First-principles data

At the DFT-PBEsol level, tetragonal BeCuPdLi (space group P4/nmm, tetragonal) shows a volume of the conventional unit cell (8 atoms) of 93.60 Å³.

At the DFT-r2SCAN level, trigonal CoFe5TiSc2 (space group P-3m1, trigonal) shows a unit cell volume of 253.4 Å³ and a number of atoms in the cell of 18.

At the DFT-r2SCAN level, cubic GaLiRb2F6 (space group Fm-3m, cubic) shows a unit cell volume of 542.3 Å³ and a number of atoms in the cell of 40.

At the r2SCAN+rVV10 level, orthorhombic RaNa3As2 (space group Immm, orthorhombic) shows a unit cell volume (24 atoms) of 671.0 Å³.

According to DFT (LDA), rock-salt EuSe (space group Fm-3m) has a volume of the unit cell of 204.7 Å³, a number of formula units Z of 4 and a volume per atom of 25.59 Å³.

According to DFT-r2SCAN, monoclinic Ga2BaO4 (space group Cc, monoclinic) has a unit cell volume (28 atoms) of 455.6 Å³ and a volume per atom of 16.27 Å³.

At the DFT-r2SCAN level, triclinic Se8S (space group P1, triclinic) shows a volume of the conventional unit cell of 262.1 Å³ and a number of formula units Z of 1.

At the PET-OMat-S (machine-learned potential) level, Ca2GeAs2 (space group Cmc21) shows a cell volume (Z = 4) of 496.1 Å³.

According to PET-OMat-S+D3(BJ) (machine-learned potential), chalcopyrite InLiSe2 has a conventional cell volume (Z = 4) of 409.3 Å³ and a volume per atom of 25.58 Å³.

At the PET-OMat-S (machine-learned potential) level, ZrIr4Ga (space group F-43m) shows a cell volume (Z = 4) of 402.3 Å³ and a volume per atom of 16.76 Å³.

At the DFT-r2SCAN level, monoclinic ULi2S3 (space group C2/m, monoclinic) shows a unit cell volume (24 atoms) of 482.9 Å³ and a volume per atom of 20.12 Å³.

According to DFT-PBE, cubic perovskite PbCsI3 has a unit cell volume of 263.1 Å³, a number of formula units Z of 1 and a volume per atom of 52.62 Å³.

According to r2SCAN+rVV10, tetragonal PdNiMn2 (space group P4/mmm, tetragonal) (remark: doubtful: it relaxed to a cell whose proportions differ from the given one's by over 8%) has a volume of the conventional unit cell of 54.85 Å³ and a number of formula units Z of 1.

At the DFT-HSE06 level, hexagonal AgCuNb (space group P63/mmc, hexagonal) shows a unit cell volume of 92.11 Å³ and a number of atoms in the cell of 6.

At the DFT-PBEsol level, Ti2IrPtNi2Tl2 (space group P-4m2) shows a volume of the conventional unit cell of 123.5 Å³ and a number of atoms in the cell of 8.

According to r2SCAN+U, CsCu(SO4)2 (space group C2/m) has a cell volume V of 355.4 Å³, a number of formula units Z of 2 and a volume per atom of 14.81 Å³.

At the DFT-r2SCAN level, triclinic TaZr2InO8 (space group P-1, triclinic) shows a volume of the unit cell of 266.4 Å³ and a number of atoms in the cell of 24.

At the PET-MAD-S 1.6 (machine-learned potential) level, orthorhombic TaNbSi2 (space group Cmmm, orthorhombic) shows a unit cell volume (8 atoms) of 126.6 Å³.

According to DFT-r2SCAN, TlBaBiF6 (space group Cmcm) has a conventional cell volume of 660.2 Å³, a number of atoms in the cell of 36 and a volume per atom of 18.34 Å³.

At the r2SCAN+D3(BJ) level, rhombohedral SnSSe (space group R3m, rhombohedral) shows a conventional cell volume (hexagonal axes, Z = 3) of 215.0 Å³.

According to HSEsol, Fe2C (space group Pnnm) (remark: doubtful) has a cell volume V (Z = 2) of 56.17 Å³ and a volume per atom of 9.362 Å³.

According to DFT-PBEsol, tetragonal NiW (space group P4/mmm, tetragonal) has a unit-cell volume of 25.93 Å³, a number of formula units Z of 1 and a volume per atom of 12.97 Å³.

At the DFT-PBEsol level, orthorhombic Pt2TaZn (space group Pmm2, orthorhombic) shows a unit cell volume of 61.05 Å³ and a number of atoms in the cell of 4.

At the HSE12s level, monoclinic Bi2Zn2Ca (space group C2/m, monoclinic) shows a volume of the unit cell of 278.6 Å³ and a number of atoms in the cell of 10.